Simulation summary

1. HfSmF7 (space group P21/c, #14): r²SCAN cell volume V (Z = 4) 564.5 Å³, volume per atom 15.68 Å³
2. CuNi3Fe2 (space group P4/mmm, #123): SevenNet-0 (machine-learned potential) unit cell volume 68.58 Å³, number of formula units Z 1
3. spinel CdGa2O4 (space group Fd-3m): PET-MAD-S 1.6 (machine-learned potential) cell volume V 638.9 Å³, number of atoms in the cell 56, volume per atom 11.41 Å³
4. PaNa3Te4 (space group Cmmm, #65): r2SCAN+rVV10 unit cell volume (16 atoms) 503.4 Å³
5. Al4In2AsPSb4 (space group P3m1, #156): SevenNet-0 (machine-learned potential) unit cell volume (Z = 1) 349.3 Å³
6. Ru2WSi (space group P4/mmm, #123): r²SCAN unit cell volume (Z = 1) 53.83 Å³, volume per atom 13.46 Å³
7. AlZn2Hg3 (space group Cmmm, #65): vdW-DF-C09 (remark: doubtful: it relaxed to a cell whose proportions differ from the given one's by over 8%) volume of the unit cell 214.2 Å³, number of atoms in the cell 12
8. CaI2 (space group Pnnm, #58): PBEsol unit-cell volume (6 atoms) 238.6 Å³, volume per atom 39.77 Å³
9. LaSb3O9 (space group P21/m): r²SCAN unit cell volume 336.2 Å³, number of formula units Z 2, volume per atom 12.93 Å³
10. CoRh4 (space group R-3m, #166): PBEsol unit-cell volume (hexagonal axes) 195.0 Å³, number of formula units Z 3, volume per atom 13.00 Å³
11. SnZrTiKO6 (space group Cm, #8): PBEsol unit cell volume (20 atoms) 396.4 Å³, volume per atom 19.82 Å³
12. Cu3Ag4Pt (space group Pmmm, #47): r²SCAN volume of the conventional unit cell 119.3 Å³, number of atoms in the cell 8, volume per atom 14.91 Å³
13. Sn2Cs2O3 (space group I4/mmm, #139): r2SCAN+rVV10 conventional cell volume 1427 Å³, number of formula units Z 8
14. WCaBa2O6 (space group I4/m, #87): PBEsol volume of the unit cell 292.1 Å³, number of formula units Z 2
15. Ti3O3N2 (space group Cmcm, #63): HSE06 cell volume V 362.2 Å³, number of atoms in the cell 32
16. NaP3O8 (space group C2/m): PBEsol cell volume (Z = 2) 270.4 Å³
17. ordered GdAgSe0.5S1.5 (space group Cm, #8): r²SCAN unit cell volume 369.8 Å³, number of atoms in the cell 16, volume per atom 23.11 Å³
18. AlAgLa6 (space group I4/mmm, #139): r²SCAN volume of the conventional unit cell (Z = 2) 506.4 Å³, volume per atom 31.65 Å³
19. LaCoC (space group P42/mmc): r2SCAN+rVV10 conventional cell volume 104.4 Å³, number of formula units Z 2
20. FeB (space group P-6m2, #187): LDA cell volume (Z = 1) 15.62 Å³
21. ZnIrBa2N (space group P4/mmm, #123): LDA unit cell volume 118.9 Å³, number of formula units Z 1
22. Hf2HgS4 (space group P-3m1, #164): r²SCAN conventional cell volume 177.2 Å³, number of formula units Z 1
23. Sr3AuAl3Ge2 (space group P-62m): r²SCAN unit cell volume (9 atoms) 210.4 Å³
24. AlKS2 (space group Ama2, #40): SG4 conventional cell volume 473.1 Å³, number of formula units Z 4